First-principles data

Compound  Space group  Method  Calculated VBM–CBM gap [eV]
CuNiSe₂  Pc  HSE06  0.00